Computed values

We ran r²SCAN+U+rVV10 on CuI4Ni (C2) and found that its effective mass of electrons is 4.60 mₑ.

When Cs2F6LiN (Fm-3m) (pressure: 3 GPa) is calculated with WC, the effective mass of electrons is 1.84 mₑ.